First-principles data

- rhombohedral TlNaO₂ [#166]: r2SCAN hole effective mass (harmonic mean over directions) 1.143 m₀